Computed values

Formula; Space group; Method; Real part of the dielectric function at 633 nm; ε″(633 nm)
NiPtGe2; Pmc2_1; r²SCAN; 2.6; 25
La2Cu4AsP3; P-4m2; r²SCAN; 11; 18